Calculations on CaCu2Sn2 (C2/m) with DFT-r2SCAN (remark: without LO-TO splitting) yield a highest Γ-point phonon frequency of 217 cm⁻¹.
Calculations on CdI2-type TiTe₂ (shear strain of +1.5% between the [11̄00] and [112̄0] directions) with HSE06+D3(BJ) (remark: without LO-TO splitting) yield a highest Γ-point phonon frequency of 314 cm⁻¹.